First-principles data

DFT (r2SCAN) gives C15 Al₂Ca a DOS at EF of 0.41 per eV per atom.
r2SCAN+rVV10 gives Ce₂LaNa₃S₆ [C2/m, #12] an energy above the convex hull of 0.0 meV per atom, a cohesive energy of the solid of 4.99 eV per atom and a ρ_calc of 3.82 g/cm³.
DFT (r2SCAN) gives Ag₄AlLa [F-43m, #216] a lanthanum 5d occupation number per atom of 2.3, a centre of gravity of the occupied La 5d states with respect to the top of the valence band of -2.69 eV, a lanthanum 4f occupation number per atom of 0.2, a centre of gravity of the occupied La 4f states with respect to the top of the valence band of -1.77 eV, a silver 4d occupation number per atom of 9.8 and a centre of gravity of the occupied Ag 4d states with respect to the top of the valence band of -5.00 eV.
DFT (r2SCAN) predicts that Ca₃Ga₈Pd₃ [Immm, #71] has an interband contribution to ε2 at 0.5 eV of 50, an interband contribution to ε2 at 0.75 eV of 35, an interband contribution to ε2 at 1 eV of 32, an interband contribution to ε2 at 1.25 eV of 30, an interband contribution to ε2 at 1.5 eV of 26 and an interband contribution to ε2 at 2 eV of 23.
DFT (r2SCAN) gives Co₆GeLa₁₂ [Im-3, #204] a Curie-Weiss temperature θCW of 175 K.
r2SCAN+U predicts that O₉P₃Ti [Cc, #9] has a spin splitting between the valence band edges of 2.86 eV and an E_CBM(opposite spin) − E_CBM of 0.64 eV.
DFT-PBEsol predicts that CsPdSe₂Tl [Imm2, #44] has a ΔHf of -0.61 eV per atom.
DFT (r2SCAN) gives Sc2Co3Ru [P63/mmc] a ΔHf of -0.32 eV per atom.
DFT (r2SCAN) gives Ca2BiZnO5 [Cmc21] a phonon band center of 272 cm⁻¹, a Debye temperature from the mean phonon frequency of 522 K, a zero-point energy of 50.6 meV per atom and an isochoric specific heat capacity (298 K) of 0.439 kJ/(kg K).
hybrid DFT (HSE06) gives Br₁₂MnTb₇ [R-3, #148] (remark: 4f levels left out) a calculated E_gap of 0.79 eV.
r2SCAN+U gives LiO₄PV [Cmcm, #63] (temperature: 300 K) an upper cut-off frequency enclosing 50% of the integrated spectral thermal conductivity κ(ω) of 100 cm⁻¹ and an upper cut-off frequency enclosing 90% of the integrated spectral thermal conductivity κ(ω) of 199 cm⁻¹.
r2SCAN+rVV10 gives cubic Au(100)/tetragonal Sr₂TiO₄(001) a shortest film–substrate distance of 2.36 Å and a dipole-induced potential shift at the interface of 2.23 eV.
DFT (r2SCAN) gives Ti2Zn3Al3 [Pmmm] an elongation of the Wulff polyhedron of 1, a flatness of the equilibrium crystal shape of 1.06, an average surface energy γ_avg of the Wulff particle of 1.876 J m-2, a formation energy of a 5 nm nanoparticle of -0.179 eV per atom and a particle sphericity from the Wulff construction of 0.95.
r2SCAN + spin-orbit coupling predicts that As₄GeTe₇ [P-3m1, #164] (remark: The undoped crystal's own electrons and holes change the coefficient by 10 μV/K or more up to 10¹⁸ per cm³ at 300 K, up to 10¹⁹ at 600 K and up to 10²⁰ at 900 K, and the second set's often at heavier doping and lower temperature too. Those values, of which some even have their sign reversed, hang on the gap, and on giving electrons and holes the same relaxation time. r2SCAN usually makes a gap too narrow) has a σ/τ (undoped, 300 K) of 0.15 ×10¹⁸ per Ω m s.
r2SCAN+U+rVV10 predicts that SnVCl6 [P-31c] has a shortest Sn–Cl bond length of 2.47 Å and a shortest V–Cl bond length of 2.47 Å.
r2SCAN+U predicts that F₆Fe₄O [C2/c, #15] has an incompressibility of 117 GPa.
DFT (r2SCAN) gives AlCo₃Fe₅Zr₃ [R3m, #160] a calculated E_gap of 0.00 eV.
r2SCAN+rVV10 predicts that Fm-3m NaCl(110) on P42/mnm SnO2(110) has a work of separation (WoS) of 0.737 J m-2, a shortest film–substrate distance of 2.39 Å and a dipole-induced potential shift at the interface of -1.25 eV.
r2SCAN+rVV10 gives AuBi₂Cs₅ [R-3m, #166] a bismuth 6p occupation number per atom of 4.5 and a centre of gravity of the occupied Bi 6p states with respect to the top of the valence band of -0.86 eV.
DFT (r2SCAN) predicts that Ta11TiAl3C9 [Cm] (close pair) has a density of states N(E) averaged over approximately EF ± 0.4 eV of 0.275 states/eV per atom.
DFT (r2SCAN) gives AlMo₂Si₃ [P1, #1] a mean atoms-in-molecules (AIM) charge on Mo of -0.26 e, a mean atoms-in-molecules (AIM) charge on Al of 1.80 e and a mean atoms-in-molecules (AIM) charge on Si of -0.43 e.
r2SCAN+rVV10 predicts that NNiSe [P2₁/c, #14] has a reflectance at a wavelength of 450 nm of 35 %, a reflectance at a wavelength of 550 nm of 47 %, a reflectance at a wavelength of 633 nm of 48 % and a reflectance at a wavelength of 650 nm of 47 %.
DFT-PBEsol predicts that IrBiS [Pca21] has a directionally averaged hole effective mass (harmonic mean) of 0.464 m0, a GH of 80.08 GPa, a Hill Young's modulus EH of 203.3 GPa, a Poisson's ratio (Voigt–Reuss–Hill average) of 0.270 and a longitudinal acoustic velocity (polycrystalline average) of 4.524 km s⁻¹.
r2SCAN+rVV10 gives cubic HoAs(100)/trigonal Ba₅Ta₄O₁₅(0001) (remark: this method failed a lab check: work of separation) a work of separation (WoS) of 0.47 J m-2.